Formula, Space group, Theory, Remark, Result
Cs2FI, P4/mbm, DFT (PBEsol), -, cell volume V (Z = 2) 313.7 Å³; volume per atom 39.22 Å³
Y3O, R-3c, DFT (r2SCAN), -, cell volume V (hexagonal axes) 559.2 Å³; number of atoms in the cell 24; volume per atom 23.30 Å³
RbTbSe2, R-3m, DFT (PBE), -, "cell volume V (hexagonal axes, Z = 3) 376.8 Å³; volume per atom 31.40 Å³"
ilmenite-type sodium niobate, "R-3, #148", DFT (PBEsol), -, "cell volume V (hexagonal axes, Z = 6) 384.2 Å³; volume per atom 12.81 Å³"
Zr2SiGe, Pmn21, DFT (LDA), -, cell volume V 139.1 Å³; number of formula units Z 2; volume per atom 17.39 Å³
YScSi2O7, "C2, #5", DFT (PBE), -, cell volume V 273.9 Å³; number of atoms in the cell 22
PbZn5Se6, "P3m1, #156", SevenNet-0 (machine-learned potential), -, cell volume V (Z = 1) 308.5 Å³; volume per atom 25.70 Å³
CoPtS2Br2, "P-3m1, #164", r2SCAN+rVV10, -, cell volume V 128.8 Å³; number of formula units Z 1
Pb2CdS2Se, "I4/mmm, #139", PET-MAD-S 1.6 (machine-learned potential), -, cell volume V (Z = 2) 306.2 Å³
B3 magnesium selenide, -, r2SCAN+rVV10, -, cell volume V (8 atoms) 207.8 Å³; volume per atom 25.97 Å³
MgMnO2, "P4/mmm, #123", DFT (PBEsol), not the ground state, cell volume V 40.47 Å³; number of atoms in the cell 4
AuAg, "R-3m, #166", PET-OMat-S (machine-learned potential), -, cell volume V (hexagonal axes) 107.0 Å³; number of formula units Z 3
GaAlP2, "I-42d, #122", DFT (PBEsol), -, cell volume V 324.8 Å³; number of formula units Z 4; volume per atom 20.30 Å³
Mo3Se4, "R-3, #148", DFT (PBEsol), -, cell volume V (hexagonal axes) 868.1 Å³; number of atoms in the cell 42
Hg3MgS3Se, "Pm, #6", DFT (r2SCAN), -, cell volume V 208.8 Å³; number of atoms in the cell 8
methylammonium hexafluorosilicate (C2H12F6N2Si), "C2/c, #15", PET-OMat-S+D3(BJ) (machine-learned potential), -, cell volume V (92 atoms) 855.8 Å³; volume per atom 9.303 Å³
defect chalcopyrite ZnGa2S4, I-4, DFT (PBEsol), -, cell volume V 285.0 Å³; number of formula units Z 2
Fe2Co, "P-3m1, #164", EAM (force field), -, cell volume V 68.91 Å³; number of formula units Z 2
Cu3SbS4, P-43m, revTPSS, -, cell volume V 158.5 Å³; number of atoms in the cell 8
Ta5W, Cmmm, hybrid DFT (HSE06), -, cell volume V (12 atoms) 212.2 Å³
hexagonal-diamond germanium, "P6_3/mmc, #194", PET-OMat-S (machine-learned potential), -, cell volume V 95.85 Å³; number of atoms in the cell 4; volume per atom 23.96 Å³
La4Gd4Cu4ZrTiO20, "P-1, #2", r2SCAN+U, -, cell volume V 439.3 Å³; number of formula units Z 1
ScNi5, F-43m, hybrid DFT (HSE06), -, cell volume V 290.5 Å³; number of atoms in the cell 24; volume per atom 12.10 Å³
ilmenite-type lithium metaarsenate, -, PET-OMAD-S (machine-learned potential), -, "cell volume V (hexagonal axes, Z = 6) 293.4 Å³"
SbTaAs2Cl2, "P3m1, #156", PBE+D3(BJ), -, cell volume V (Z = 1) 135.3 Å³; volume per atom 22.56 Å³
CuIn2, Fm-3m, r2SCAN+D3(BJ)-ATM+SOC, -, cell volume V (12 atoms) 245.6 Å³; volume per atom 20.47 Å³
Hf2N2O, "C2/c, #15", SevenNet-l3i5+D3(BJ) (machine-learned potential), -, cell volume V (20 atoms) 247.6 Å³
CeBeB, "P-62m, #189", DFT (r2SCAN), -, cell volume V 133.6 Å³; number of formula units Z 3; volume per atom 14.84 Å³
tetragonal Mn2Sb, P4/nmm, DFT (PBE), -, cell volume V 99.12 Å³; number of atoms in the cell 6
SnHgSTe, "Pmn2_1, #31", rev-vdW-DF2, -, cell volume V (Z = 2) 245.8 Å³; volume per atom 30.72 Å³
KCdCO3H, P-6m2, SCAN, -, cell volume V (Z = 1) 92.67 Å³; volume per atom 13.24 Å³
Ta6CN2, P312, DFT (PBE), -, cell volume V (9 atoms) 122.5 Å³